Calculated properties

| compound | symmetry | system | method | remark | result | measured |
|---|---|---|---|---|---|---|
| tetragonal CaNa2SiSe4 | I-42m | - | HSE06 | - | density 3.359 g/cm³; mean distance to the nearest neighbour 2.512 Å; lattice constant a 7.646 Å; lattice constant c 7.274 Å; mean distance from the Ca site to its 18 nearest neighbours 3.786 Å | - |
| orthorhombic PtCuKS3 | Cmcm | - | r2SCAN | - | density 5.30 g/cm³; energy above competing phases 103 meV/atom; cohesive energy 3.82 eV/atom; states at Fermi level 0.34 per eV per atom | - |
| tetragonal Cu3HoPb2Sr2O8 | P4/mmm | - | r2SCAN | - | density 7.84 g/cm³ | - |
| orthorhombic GaNd3O6 | Cmc21 | - | r2SCAN | - | density 6.65 g/cm³; energy above competing phases -20 meV/atom | - |
| monoclinic AgLiO2 | C2/m | - | HSE06 | - | density 5.592 g/cm³; mean distance to the nearest neighbour 2.014 Å; lattice constant a 5.854 Å; lattice constant b 2.929 Å; lattice constant c 5.784 Å; β of the conventional cell 118.5 ° | - |
| HfTaSe4 | P3m1 | - | r2SCAN | - | density 7.41 g/cm³; energy above competing phases 49 meV/atom; cohesive energy 5.28 eV/atom; states at Fermi level 0.26 per eV per atom | - |
| tetragonal InAg2Y5 | I4/mcm | - | r2SCAN | - | density 5.90 g/cm³ | - |
| orthorhombic ScBiCu2Se4 | Pmm2 | - | HSE06 | - | density 5.487 g/cm³; mean distance to the nearest neighbour 2.525 Å | - |
| cubic MnCs2Cl6 | Fm-3m | - | r²SCAN+U+rVV10 | - | density 3.44 g/cm³; energy above competing phases -46 meV/atom | - |
| a-Hf0.65Al0.3Sr0.05O1.8 | - | - | r²SCAN+rVV10 | a learned potential made the glass | density 7.676 g/cm³; Young's modulus 144.208 GPa; mean coordination of the cations 5.953; mean bond length 2.077 Å; formation energy -3.565 eV/atom | - |
| PF5 | P4/n | - | r²SCAN+D3(BJ) | - | density 2.881 g/cm³; mean distance to the nearest neighbour 1.558 Å; lattice constant a 5.778 Å; lattice constant c 4.350 Å; mean distance from the P site to its 5 nearest neighbours 1.563 Å | - |
| rhombohedral B2AsP | R3m | superlattice with a 1 + 1 repeat | r2SCAN | - | density 4.181 g/cm³; mean distance to the nearest neighbour 1.986 Å; lattice constant a 3.296 Å; lattice constant c 16.15 Å; mean distance from P to its 4 nearest neighbours 1.991 Å; mean distance from As to its 4 nearest neighbours 2.046 Å | - |
| triclinic HfYGe2N5 | P-1 | - | r2SCAN | - | density 6.92 g/cm³; energy above competing phases 7 meV/atom; cohesive energy 5.69 eV/atom | - |
| triclinic Al2CaSi6O16 | P1 | - | r2SCAN | - | density 2.60 g/cm³; energy above competing phases 20 meV/atom; cohesive energy 6.41 eV/atom | - |
| orthorhombic ZrMgSb2O8 | Immm | - | r2SCAN | - | density 5.72 g/cm³; energy above competing phases 44 meV/atom; cohesive energy 5.29 eV/atom | - |
| orthorhombic MgHg2Te3 | Imm2 | - | r2SCAN | - | density 6.411 g/cm³; mean distance to the nearest neighbour 2.812 Å; lattice constant a 4.640 Å; lattice constant b 13.86 Å; lattice constant c 6.514 Å; mean distance from the Mg site to its 4 nearest neighbours 2.798 Å | - |
| trigonal Ge5As2Te8 | P-3m1 | - | r²SCAN+D4 | - | density 6.30 g/cm³; energy above competing phases 46 meV/atom | density 6.2 g/cm³ (trigonal, direct measurement) |
| hexagonal ZnMo4SiC2 | P-6m2 | - | r2SCAN | - | density 8.007 g/cm³; mean distance to the nearest neighbour 2.254 Å; lattice constant a 3.071 Å; lattice constant c 12.73 Å; mean distance from the Si site to its 12 nearest neighbours 2.823 Å | - |
| monoclinic ZrHf2S2Se2Te2 | C2/m | - | r²SCAN+D3(BJ) | - | density 6.363 g/cm³; mean distance to the nearest neighbour 2.648 Å; lattice constant a 14.96 Å; lattice constant b 3.762 Å; lattice constant c 8.971 Å; β of the conventional cell 106.9 ° | - |
| KBS4O12Cl4 | Cc | - | r2SCAN | - | density 2.04 g/cm³ | - |
| monoclinic RhLa4Te3 | P2/c | - | r²SCAN+rVV10 | - | density 6.62 g/cm³; energy above competing phases 31 meV/atom; cohesive energy 5.33 eV/atom; states at Fermi level 0.58 per eV per atom | - |
| a-Sr0.48Si0.35Mg0.17O1.35 | - | - | a learned potential | - | density 3.654 g/cm³; number density 66.619 atoms/nm³; mean coordination of the cations 5.453 | - |
| a-As20Sb11Te69 | - | - | r²SCAN+rVV10 | a learned potential made the glass | density 5.650 g/cm³; Young's modulus 20.060 GPa; mean coordination 2.497; mean bond length 2.781 Å; formation energy 0.087 eV/atom | - |
| K2MoO4 | C2/m | - | r2SCAN | - | density 3.12 g/cm³; energy above competing phases -135 meV/atom; cohesive energy 4.95 eV/atom | density 3.105 g/cm³ (monoclinic, X-ray powder diffraction) |
| orthorhombic Sn2In4Ba | Cmmm | - | r2SCAN | - | density 6.46 g/cm³ | - |
| hexagonal Ga3ZnTi5 | P63/mcm | - | r2SCAN | - | density 6.01 g/cm³; energy above competing phases 15 meV/atom; cohesive energy 4.17 eV/atom; states at Fermi level 0.66 per eV per atom | - |
| orthorhombic AlYSr2O5 | Pbcm | - | r2SCAN | - | density 5.07 g/cm³; energy above competing phases 19 meV/atom; cohesive energy 6.20 eV/atom | - |
| monoclinic HfRbF5 | P21/c | - | r²SCAN+rVV10 | - | density 5.83 g/cm³; energy above competing phases -22 meV/atom; cohesive energy 5.61 eV/atom | - |
| a-As14Ge33Se45Si8 | - | - | a learned potential | - | density 4.333 g/cm³; number density 36.124 atoms/nm³; mean coordination 2.970 | - |
| tetragonal AlTlF4 | I4/mcm | - | r2SCAN | - | density 6.19 g/cm³ | AlTlF4 (phase not stated): density 6.1 g/cm³ |
| hexagonal Zn3CuMg | P63/mmc | - | r2SCAN | - | density 5.57 g/cm³; energy above competing phases 158 meV/atom; cohesive energy 2.00 eV/atom; states at Fermi level 0.29 per eV per atom | - |
| triclinic Cd3Na14Sb4O20 | P-1 | - | r2SCAN | - | density 4.82 g/cm³; energy above competing phases 23 meV/atom; cohesive energy 3.79 eV/atom | - |